DFT results

N_O in monoclinic Pd5Sr6O15 (C2, monoclinic) (2b position, fractional coordinates 0, 0.32, 0.5) was studied in r2SCAN with HSE06 band edges, where its ZPL (h⁺ capture at q = -1) equals 1.30 eV, its relaxation energy for hole capture in charge state -1 equals 0.43 eV and its emission peak energy for radiative hole capture in charge state -1 equals 0.87 eV. Within r2SCAN with HSE06 band edges, V_Mg in tetragonal CdMg4S5 (I-4m2, tetragonal) (Wyckoff position 4e at (0, 0, 0.4)) (remark: further charges may be stable) is found to have a no-phonon line energy for electron trapping by the defect in charge state -1 of 1.61 eV, a Franck–Condon relaxation energy on electron trapping by the -1 charge state of 0.61 eV, a mean energy of the phonons coupled to electron capture by a center of charge -1 of 37 meV, a S (Huang–Rhys, lower bound) for e⁻ capture at q = -1 of 16.2, a classical electron capture barrier ΔE_b (initial charge -1) of 0.42 eV and a vertical emission energy for radiative electron capture by the -1 state of 1.01 eV. V_O in monoclinic TiGe2O6 (C2/c, monoclinic) (8f (0.13, 0.52, 0.44)) was studied in r2SCAN with HSE06 band edges, where its ZPL (h⁺ capture at q = -1) equals 4.53 eV, its relaxation energy for hole capture in charge state -1 equals 0.63 eV, its ⟨ħω⟩ (h⁺ capture, initial q = -1) equals 67 meV, its classical barrier height E_b for nonradiative h⁺ capture at q = -1 equals 6.07 eV, its emission peak energy for radiative hole capture in charge state -1 equals 3.91 eV and its PL FWHM (300 K, hole capture, initial charge -1) equals 0.52 eV. Mg_Y in orthorhombic yttrium orthovanadate (YVO4) (Cmcm, orthorhombic) was studied in r2SCAN with HSE06 band edges, where its no-phonon line energy for electron trapping by the defect in charge state 0 equals 3.79 eV, its Franck–Condon relaxation energy on electron trapping by the 0 charge state equals 1.12 eV, its mean energy of the phonons coupled to electron capture by a center of charge 0 equals 80 meV, its S (Huang–Rhys, lower bound) for e⁻ capture at q = 0 equals 14.0, its classical electron capture barrier ΔE_b (initial charge 0) equals 1.59 eV and its vertical emission energy for radiative electron capture by the 0 state equals 2.67 eV. Within r2SCAN with HSE06 band edges, Mo on V's site in Ca2BiVO6 (Cmc21) is found to have a ZPL (h⁺ capture at q = 0) of 2.86 eV, a relaxation energy for hole capture in charge state 0 of 1.27 eV, a ⟨ħω⟩ (h⁺ capture, initial q = 0) of 64 meV, a lower bound to the Huang-Rhys S factor for hole capture at a centre in charge state 0 of 19.8, a classical barrier height E_b for nonradiative h⁺ capture at q = 0 of 0.50 eV and an emission peak energy for radiative hole capture in charge state 0 of 1.59 eV. V_Te in orthorhombic BeHg2Te3 (Cmc2_1, orthorhombic) (8b position, fractional coordinates 0.15, 0.19, 0.39) was studied in r2SCAN+rVV10 with HSE06 band edges, where its ZPL (h⁺ capture at q = -2) equals 0.63 eV, its relaxation energy for hole capture in charge state -2 equals 0.19 eV, its emission peak energy for radiative hole capture in charge state -2 equals 0.45 eV and its PL FWHM (300 K, hole capture, initial charge -2) equals 0.23 eV. Within r2SCAN with HSE06 band edges, P_i in cubic GaIn3P4 (P-43m, cubic) is found to have a ZPL (h⁺ capture at q = 0) of 1.02 eV, a relaxation energy for hole capture in charge state 0 of 0.85 eV, a ⟨ħω⟩ (h⁺ capture, initial q = 0) of 15 meV, a lower bound to the Huang-Rhys S factor for hole capture at a centre in charge state 0 of 55.0 and a classical barrier height E_b for nonradiative h⁺ capture at q = 0 of 0.01 eV. Interstitial Se in SiAs4Se8 (F-43m) was studied in r2SCAN+rVV10 with HSE06 band edges, where its ZPL (h⁺ capture at q = +1) equals 0.65 eV, its relaxation energy for hole capture in charge state +1 equals 0.37 eV, its ⟨ħω⟩ (h⁺ capture, initial q = +1) equals 15 meV, its lower bound to the Huang-Rhys S factor for hole capture at a centre in charge state +1 equals 24.2 and its classical barrier height E_b for nonradiative h⁺ capture at q = +1 equals 0.05 eV. Within r2SCAN+rVV10 with HSE06 band edges, F_Se in trigonal ZnCdSe2 (P3m1, trigonal) (Wyckoff position 1b at (1/3, 2/3, 0.85)) is found to have a ZPL (h⁺ capture at q = -1) of 1.06 eV, a relaxation energy for hole capture in charge state -1 of 0.52 eV, a ⟨ħω⟩ (h⁺ capture, initial q = -1) of 21 meV, a lower bound to the Huang-Rhys S factor for hole capture at a centre in charge state -1 of 24.9, a classical barrier height E_b for nonradiative h⁺ capture at q = -1 of 0.14 eV and an emission peak energy for radiative hole capture in charge state -1 of 0.55 eV. N vacancy in Al7BN8 (Cm) (site 2a at 0.42 0 0.67) was studied in DD-RSH-CAM, where its no-phonon line energy for electron trapping by the defect in charge state +2 equals 4.27 eV, its Franck–Condon relaxation energy on electron trapping by the +2 charge state equals 1.14 eV, its mean energy of the phonons coupled to electron capture by a center of charge +2 equals 67 meV, its S (Huang–Rhys, lower bound) for e⁻ capture at q = +2 equals 16.9, its classical electron capture barrier ΔE_b (initial charge +2) equals 2.14 eV and its vertical emission energy for radiative electron capture by the +2 state equals 3.13 eV. S_F in cubic TaBaF7 (Pa-3, cubic) (crystallographic site 24d, x/a = 0.05, y/b = 0.12, z/c = 0.26) was studied in r2SCAN with HSE06 band edges (remark: further charges may be stable), where its ZPL (h⁺ capture at q = -1) equals 4.86 eV, its relaxation energy for hole capture in charge state -1 equals 1.58 eV, its ⟨ħω⟩ (h⁺ capture, initial q = -1) equals 37 meV, its lower bound to the Huang-Rhys S factor for hole capture at a centre in charge state -1 equals 42.9, its classical barrier height E_b for nonradiative h⁺ capture at q = -1 equals 1.70 eV and its emission peak energy for radiative hole capture in charge state -1 equals 3.28 eV. C_N in orthorhombic GaCdON (Pca2_1, orthorhombic) was studied in r2SCAN with HSE06 band edges (remark: further charges may be stable), where its ZPL (h⁺ capture at q = -1) equals 1.26 eV, its relaxation energy for hole capture in charge state -1 equals 0.38 eV, its ⟨ħω⟩ (h⁺ capture, initial q = -1) equals 48 meV, its lower bound to the Huang-Rhys S factor for hole capture at a centre in charge state -1 equals 7.8, its classical barrier height E_b for nonradiative h⁺ capture at q = -1 equals 0.51 eV and its emission peak energy for radiative hole capture in charge state -1 equals 0.88 eV. N_O in trigonal magnesium orthosilicate (Mg2SiO4) (P-3m1, trigonal) (Wyckoff 2d, x = 1/3, y = 2/3, z = 0.73) was studied in r2SCAN with HSE06 band edges, where its no-phonon line energy for electron trapping by the defect in charge state 0 equals 3.89 eV. Within r2SCAN with HSE06 band edges, V_In in orthorhombic In2Ra2O5 (Ima2, orthorhombic) (4b position, fractional coordinates 0.25, 0.56, 0.02) (remark: further charges may be stable) is found to have a ZPL (h⁺ capture at q = -1) of 1.22 eV, a relaxation energy for hole capture in charge state -1 of 0.83 eV, a ⟨ħω⟩ (h⁺ capture, initial q = -1) of 48 meV, a lower bound to the Huang-Rhys S factor for hole capture at a centre in charge state -1 of 17.4 and a classical barrier height E_b for nonradiative h⁺ capture at q = -1 of 0.04 eV. Within hybrid DFT (HSE06), Ho on Mo's site in MoO3-II (P21/m) is found to have a ZPL (h⁺ capture at q = -1) of 2.31 eV and a ⟨ħω⟩ (h⁺ capture, initial q = -1) of 53 meV. Within r2SCAN with HSE06 band edges, Cs vacancy in CsLiSO4 (Pnma) (remark: further charges may be stable; The perfect crystal gains by a distortion that a defect or a carrier set off in another calculation, so it is probably unstable at 0 K, and these numbers are for the undistorted form) is found to have a no-phonon line energy for electron trapping by the defect in charge state 0 of 5.42 eV, a Franck–Condon relaxation energy on electron trapping by the 0 charge state of 1.62 eV, a mean energy of the phonons coupled to electron capture by a center of charge 0 of 80 meV, a classical electron capture barrier ΔE_b (initial charge 0) of 2.24 eV, a vertical emission energy for radiative electron capture by the 0 state of 3.80 eV and an emission linewidth at 300 K for electron capture by the 0 charge state of 0.89 eV.